Simulation summary

compound; symmetry; functional; result
AlBaGa3; No. 107; r2SCAN+rVV10+SOC; "conventional cell volume 223.5 Å³; number of atoms in the cell 10"
Sc6O; P-31m; SevenNet-l3i5 (machine-learned potential); unit cell volume (Z = 1) 142.0 Å³
VMn5As4; Cmc21; GGA-PBE; "unit cell volume 582.4 Å³; number of formula units Z 4; volume per atom 14.56 Å³"
Ba4Sr; No. 87; GGA-PBEsol; "cell volume 567.8 Å³; number of formula units Z 2"
O18Se3Te5; No. 146; r2SCAN+D3(BJ); "conventional cell volume (hexagonal axes, Z = 3) 1053 Å³; volume per atom 13.50 Å³"
AlAu2GaZr2; No. 115; r²SCAN; "unit cell volume 123.8 Å³; number of formula units Z 1"
O3W; No. 168; HSE; "cell volume V 341.8 Å³; number of formula units Z 6"
LiY5Al3; P63/mcm; r²SCAN; unit cell volume (Z = 2) 464.0 Å³
Ge7Si; No. 115; DFT-LDA; "volume of the unit cell 172.1 Å³; number of atoms in the cell 8"
CTaTi; No. 109; r²SCAN; "conventional cell volume (Z = 8) 322.7 Å³; volume per atom 13.44 Å³"
In2S3; No. 12; r2SCAN+rVV10; volume of the unit cell (Z = 4) 455.1 Å³
Al3As2Sb; No. 156; r2SCAN+D3(BJ); "unit cell volume 148.0 Å³; number of formula units Z 1"
CHfNbSn; No. 186; GGA-PBEsol; "unit cell volume 129.0 Å³; number of formula units Z 2"
α-quartz GeO2; P3121; r²SCAN; "unit cell volume 122.3 Å³; number of formula units Z 3; volume per atom 13.59 Å³"
NaLaZr2O6; C2/c; HSE; unit cell volume (40 atoms) 680.8 Å³
CaO6Sc2Sn; No. 148; GGA-PBE; "volume of the conventional unit cell (hexagonal axes, Z = 3) 406.5 Å³; volume per atom 13.55 Å³"